intermetallic Ru3Al (Fm-3m, no. 225) by PBEsol => unit cell volume 217.6 Å³, number of atoms in the cell 16
barium calcium bismuth fluoride BaCaBiF (P4/nmm, no. 129) by LDA => unit cell volume (Z = 2) 225.1 Å³
Y5SiTe5 (C2/m) by PBEsol => unit-cell volume (22 atoms) 650.6 Å³
scandium indium oxide ScIn3O6 (R3, no. 146) by r²SCAN => conventional cell volume (hexagonal axes) 374.8 Å³, number of formula units Z 3
Ti2I5Br (Amm2) by LDA => conventional cell volume 480.9 Å³, number of atoms in the cell 16
GST124 (I-4m2, no. 119) by PBEsol => cell volume (14 atoms) 429.9 Å³
intermetallic BaAg2InSn (Imm2, no. 44) by r²SCAN => volume of the conventional unit cell 273.2 Å³, number of formula units Z 2, volume per atom 27.32 Å³
barium bismuth antimonide BaBiSb (C2/c, no. 15) by PBEsol => cell volume 400.8 Å³, number of atoms in the cell 12, volume per atom 33.40 Å³
zirconium titanium molybdenum silicide ZrTi2MoSi8 (C222, no. 21) by PBE => unit-cell volume (24 atoms) 351.5 Å³
vanadium phosphide (I4_1md, no. 109) by PET-OMAD-S (machine-learned potential) => volume of the unit cell 103.2 Å³, number of atoms in the cell 8
monoclinic Li2ZrO3 (C2/c) by PBE0 => cell volume 242.2 Å³, number of atoms in the cell 24
gallium nitride GaN4 (C2/m, no. 12) by HSE06 => volume of the unit cell (10 atoms) 94.70 Å³, volume per atom 9.470 Å³